Computed values

Within HSE06, an Os-on-Mg substitution in amorphous Al₂₈.₅₇Mg₁₄.₂₉O₅₇.₁₄ (averaged over sites) (remark: this method failed its lab check; a learned potential made the glass) is found to have a (2+/3+) CTL above the VBM of 0.96 eV, a (2+/3+) CTL below the CBM of 4.22 eV, a (+/2+) CTL above the VBM of 2.10 eV, a (+/2+) CTL below the CBM of 3.08 eV, a (0/+) CTL above the VBM of 3.30 eV and a (0/+) CTL below the CBM of 1.88 eV.
Within HSE06, Zr on Sb's site in Sb2(SO4)3 (space group P21/c) (site 4e at 0.12 0.2 0.44) is found to have a (0/+) CTL above the VBM of 4.14 eV, a (0/+) CTL below the CBM of 1.44 eV, a (-/0) CTL above the VBM of 4.75 eV and a (-/0) CTL below the CBM of 0.83 eV.
Within HSE06, La on Hf's site next to W on Hf's site in HfZrO4 (space group Pc) (an ordered alloy) (remark: some electrons of La_Hf–W_Hf(-4) may be the host's own; some electrons of La_Hf–W_Hf(-5) may be the host's own; La_Hf–W_Hf(-5) may not be converged) is found to have a (5-/4-) CTL above the VBM of 5.30 eV and a (5-/4-) CTL below the CBM of 0.28 eV.
Within HSE06, interstitial Si in Zr3SiO8 (space group I-42m) (remark: further charges may be stable) is found to have a (2+/4+) CTL above the VBM of 4.38 eV, a (2+/4+) CTL below the CBM of 1.28 eV, a (0/2+) CTL above the VBM of 4.52 eV and a (0/2+) CTL below the CBM of 1.14 eV.